Simulation summary

GaMgAgSe3 (Cm) was studied in HSE06 with spin–orbit coupling, where its undoped Seebeck coefficient with scattering by density of states (900 K) equals -706 μV/K.

Bi2Ba2O5 (P4/mmm) was studied in HSE06 with spin–orbit coupling, where its undoped Seebeck coefficient with scattering by density of states (300 K) equals -15 μV/K, its undoped Seebeck coefficient with scattering by density of states (600 K) equals -2 μV/K and its undoped Seebeck coefficient with scattering by density of states (900 K) equals 9 μV/K.

Within r²SCAN with spin–orbit coupling, AlGaCu2S4 (I-4) is found to have a undoped Seebeck coefficient with scattering by density of states (900 K) of -936 μV/K.

Within HSE06 with spin–orbit coupling, luzonite Ga3AlAs4 (P-43m) is found to have a undoped Seebeck coefficient with scattering by density of states (900 K) of -814 μV/K.

Within r²SCAN with spin–orbit coupling, SnK2As2S6 (P-3) is found to have a undoped Seebeck coefficient with scattering by density of states (900 K) of -778 μV/K.

Within r²SCAN with spin–orbit coupling, Ir5Mg2B2As (P4/mbm) (remark: The undoped crystal's own electrons and holes change the coefficient by 10 μV/K or more up to 10²¹ per cm³ at 300 K, up to 10²¹ at 600 K and up to 10²¹ at 900 K, and the second set's often at heavier doping and lower temperature too. Those values, of which some even have their sign reversed, hang on the overlap, and on giving electrons and holes the same relaxation time. r2SCAN can close a real gap) is found to have a undoped Seebeck coefficient with scattering by density of states (300 K) of -13 μV/K, a undoped Seebeck coefficient with scattering by density of states (600 K) of -15 μV/K and a undoped Seebeck coefficient with scattering by density of states (900 K) of -10 μV/K.

Within r²SCAN with spin–orbit coupling, CaSr2AsN (Imma) (remark: The undoped crystal's own electrons and holes change the coefficient by 10 μV/K or more up to 10¹⁸ per cm³ at 900 K, and the second set's often at heavier doping and lower temperature too. Those values hang on the gap, and on giving electrons and holes the same relaxation time. r2SCAN usually makes a gap too narrow. HSE06 gives these bands a gap of 1.09 eV) is found to have a undoped Seebeck coefficient with scattering by density of states (600 K) of -467 μV/K and a undoped Seebeck coefficient with scattering by density of states (900 K) of -353 μV/K.

Ag3PSe4 (I-42m) was studied in HSE06 with spin–orbit coupling, where its undoped Seebeck coefficient with scattering by density of states (900 K) equals -654 μV/K.

Within HSE06 with spin–orbit coupling, ScNbCo2Bi2 (Pmn21) is found to have a undoped Seebeck coefficient with scattering by density of states (600 K) of 498 μV/K and a undoped Seebeck coefficient with scattering by density of states (900 K) of 273 μV/K.

Within r²SCAN with spin–orbit coupling, AgAuTe4 (P2/c) (remark: The undoped crystal's own electrons and holes change the coefficient by 10 μV/K or more up to 10²⁰ per cm³ at 300 K, up to 10²⁰ at 600 K and up to 10²⁰ at 900 K, and the second set's often at heavier doping and lower temperature too. Those values, of which some even have their sign reversed, hang on the overlap, and on giving electrons and holes the same relaxation time. r2SCAN can close a real gap. HSE06 gives these bands a gap of 0.05 eV) is found to have a undoped Seebeck coefficient with scattering by density of states (300 K) of -28 μV/K, a undoped Seebeck coefficient with scattering by density of states (600 K) of -27 μV/K and a undoped Seebeck coefficient with scattering by density of states (900 K) of -18 μV/K.

Within HSE06 with spin–orbit coupling, Sb2S3 (R-3m) is found to have a undoped Seebeck coefficient with scattering by density of states (600 K) of -511 μV/K and a undoped Seebeck coefficient with scattering by density of states (900 K) of -378 μV/K.

Within HSE06 with spin–orbit coupling, 1T-HfSe2 (P-3m1) is found to have a undoped Seebeck coefficient with scattering by density of states (600 K) of 557 μV/K and a undoped Seebeck coefficient with scattering by density of states (900 K) of 350 μV/K.

Within r²SCAN with spin–orbit coupling, ErAs (Fm-3m) (remark: The undoped crystal's own electrons and holes change the coefficient by 10 μV/K or more up to 10²⁰ per cm³ at 300 K, up to 10²¹ at 600 K and up to 10²¹ at 900 K, and the second set's often at heavier doping and lower temperature too. Those values, of which some even have their sign reversed, hang on the overlap, and on giving electrons and holes the same relaxation time. r2SCAN can close a real gap. In the DFT code and without spin-orbit coupling, HSE06 gives these bands no gap) is found to have a undoped Seebeck coefficient with scattering by density of states (300 K) of -6 μV/K, a undoped Seebeck coefficient with scattering by density of states (600 K) of -11 μV/K and a undoped Seebeck coefficient with scattering by density of states (900 K) of -14 μV/K.

Within HSE06 with spin–orbit coupling, BeAs2 (P21/c) is found to have a undoped Seebeck coefficient with scattering by density of states (900 K) of 280 μV/K.

ZrBr (R-3m) was studied in r²SCAN with spin–orbit coupling (remark: The undoped crystal's own electrons and holes change the coefficient by 10 μV/K or more up to 10²⁰ per cm³ at 300 K, up to 10²⁰ at 600 K and up to 10²⁰ at 900 K, and the second set's often at heavier doping and lower temperature too. Those values, of which some even have their sign reversed, hang on the gap, and on giving electrons and holes the same relaxation time. r2SCAN usually makes a gap too narrow. HSE06 gives these bands a gap of 0.13 eV), where its undoped Seebeck coefficient with scattering by density of states (300 K) equals 127 μV/K, its undoped Seebeck coefficient with scattering by density of states (600 K) equals 100 μV/K and its undoped Seebeck coefficient with scattering by density of states (900 K) equals 86 μV/K.

Zn2Ba2P2O (C2/m) was studied in r²SCAN with spin–orbit coupling (remark: The undoped crystal's own electrons and holes change the coefficient by 10 μV/K or more up to 10¹⁸ per cm³ at 900 K, and the second set's often at heavier doping and lower temperature too. Those values hang on the gap, and on giving electrons and holes the same relaxation time. r2SCAN usually makes a gap too narrow. HSE06 gives these bands a gap of 1.61 eV), where its undoped Seebeck coefficient with scattering by density of states (600 K) equals -944 μV/K and its undoped Seebeck coefficient with scattering by density of states (900 K) equals -660 μV/K.

Within r²SCAN with spin–orbit coupling, InSrAs (Pnma) (remark: The undoped crystal's own electrons and holes change the coefficient by 10 μV/K or more up to 10²⁰ per cm³ at 300 K, up to 10²⁰ at 600 K and up to 10²⁰ at 900 K, and the second set's often at heavier doping and lower temperature too. Those values, of which some even have their sign reversed, hang on the overlap, and on giving electrons and holes the same relaxation time. r2SCAN can close a real gap. HSE06 gives these bands no gap) is found to have a undoped Seebeck coefficient with scattering by density of states (300 K) of 9 μV/K, a undoped Seebeck coefficient with scattering by density of states (600 K) of 41 μV/K and a undoped Seebeck coefficient with scattering by density of states (900 K) of 62 μV/K.

Zn2P2Se6 (R-3) was studied in r²SCAN with spin–orbit coupling, where its undoped Seebeck coefficient with scattering by density of states (900 K) equals -915 μV/K.

ScSbSe3 (P21/m) was studied in r²SCAN with spin–orbit coupling (remark: The undoped crystal's own electrons and holes change the coefficient by 10 μV/K or more up to 10¹⁸ per cm³ at 900 K, and the second set's often at heavier doping and lower temperature too. Those values hang on the gap, and on giving electrons and holes the same relaxation time. r2SCAN usually makes a gap too narrow. HSE06 gives these bands a gap of 1.08 eV), where its undoped Seebeck coefficient with scattering by density of states (600 K) equals 433 μV/K and its undoped Seebeck coefficient with scattering by density of states (900 K) equals 298 μV/K.

Within r²SCAN with spin–orbit coupling, In3SbS6 (P21/m) is found to have a undoped Seebeck coefficient with scattering by density of states (900 K) of -793 μV/K.

CuAgGeSe3 (Cc) was studied in r²SCAN with spin–orbit coupling (remark: The undoped crystal's own electrons and holes change the coefficient by 10 μV/K or more up to 10¹⁹ per cm³ at 300 K, up to 10²⁰ at 600 K and up to 10²⁰ at 900 K, and the second set's often at heavier doping and lower temperature too. Those values, of which some even have their sign reversed, hang on the gap, and on giving electrons and holes the same relaxation time. r2SCAN usually makes a gap too narrow. HSE06 gives these bands a gap of 0.41 eV), where its undoped Seebeck coefficient with scattering by density of states (300 K) equals -132 μV/K, its undoped Seebeck coefficient with scattering by density of states (600 K) equals -73 μV/K and its undoped Seebeck coefficient with scattering by density of states (900 K) equals -49 μV/K.

Pd2BaP2 (P4/mmm) was studied in r²SCAN with spin–orbit coupling (remark: The undoped crystal's own electrons and holes change the coefficient by 10 μV/K or more up to 10²¹ per cm³ at 300 K, up to 10²¹ at 600 K and up to 10²¹ at 900 K, and the second set's often at heavier doping and lower temperature too. Those values, of which some even have their sign reversed, hang on the overlap, and on giving electrons and holes the same relaxation time. r2SCAN can close a real gap), where its undoped Seebeck coefficient with scattering by density of states (300 K) equals -3 μV/K, its undoped Seebeck coefficient with scattering by density of states (600 K) equals -11 μV/K and its undoped Seebeck coefficient with scattering by density of states (900 K) equals -20 μV/K.

Within HSE06 with spin–orbit coupling, Cu3Ba2P4 (Ibam) is found to have a undoped Seebeck coefficient with scattering by density of states (300 K) of -20 μV/K, a undoped Seebeck coefficient with scattering by density of states (600 K) of -27 μV/K and a undoped Seebeck coefficient with scattering by density of states (900 K) of -31 μV/K.

Within r²SCAN with spin–orbit coupling, Bi2Ge3Te6 (R-3m) (remark: The undoped crystal's own electrons and holes change the coefficient by 10 μV/K or more up to 10¹⁸ per cm³ at 300 K, up to 10²⁰ at 600 K and up to 10²⁰ at 900 K, and the second set's often at heavier doping and lower temperature too. Those values hang on the gap, and on giving electrons and holes the same relaxation time. r2SCAN usually makes a gap too narrow. HSE06 gives these bands a gap of 0.19 eV) is found to have a undoped Seebeck coefficient with scattering by density of states (300 K) of 51 μV/K.